## HfCo2Cu (No. 123)
DFT (r2SCAN) results
formation energy: -0.09 eV/atom

## LiAc2BiO6 (No. 14)
DFT (r2SCAN) results
formation energy: -2.57 eV/atom

## NaTl3Cu4Te2O12 (No. 12)
r2SCAN+U results
formation energy: -1.08 eV/atom

## TaCo2 (No. 227)
DFT (r2SCAN) results
remark: doubtful
formation energy: -0.12 eV/atom

## Cr5Te8 (No. 164)
r2SCAN+rVV10 results
formation energy: -0.43 eV/atom

## Ba6N3Br2F (No. 164)
DFT (r2SCAN) results
formation energy: -1.62 eV/atom

## Cs6AuBr2Cl3 (No. 12)
r2SCAN+rVV10 results
formation energy: -1.86 eV/atom

## Hf3Ru4Ga (No. 47)
DFT (r2SCAN) results
formation energy: -0.76 eV/atom

## Ti3Si0.5Ge0.5C2 (P63/mmc), random alloy
DFT (r2SCAN) results
formation energy: -0.94 eV/atom

## LaMgPt2Ga2 (P-3m1)
DFT (r2SCAN) results
formation energy: -0.98 eV/atom

## PmMo3(BO3)4 (No. 155)
r2SCAN+U results
formation energy: -2.61 eV/atom

## Zr4Ru2N (No. 227)
DFT (r2SCAN) results
formation energy: -0.94 eV/atom

## Cr7Ga (No. 139)
DFT (PBEsol) results
remark: doubtful
formation energy: 0.02 eV/atom

## In5GaP6 (C2/m)
GAM results
formation energy: 0.32 eV/atom

## HfTaZrSi6 (No. 3)
hybrid DFT (HSE06) results
formation energy: -0.54 eV/atom

## TiTaB3 (No. 63)
DFT (PBEsol) results
formation energy: -1.01 eV/atom

## CaAs4 (No. 92)
r2SCAN+rVV10 results
formation energy: -0.51 eV/atom

## NaMgAgF6 (No. 149)
hybrid DFT (HSE06) results
formation energy: -2.12 eV/atom

## CrB-type ThPt
DFT (r2SCAN) results
formation energy: -1.31 eV/atom

## O'3-NaNiO2 (C2/m)
vdW-DF-cx results
formation energy: -1.21 eV/atom

## chalcostibite CuSbS2
r2SCAN+rVV10 results
formation energy: -0.33 eV/atom
experiment: formation enthalpy -0.308 eV/atom (298 K, EMF)

## MgCd4Se5 (No. 82)
DFT (PBEsol) results
formation energy: -0.70 eV/atom

## Lu2Mn3NiSi4 (No. 21)
DFT (LDA) results
remark: doubtful: it includes the strain energy of another functional's geometry
formation energy: -0.66 eV/atom

## PtBiSn6 (No. 148)
hybrid DFT (HSE06) results
formation energy: -0.05 eV/atom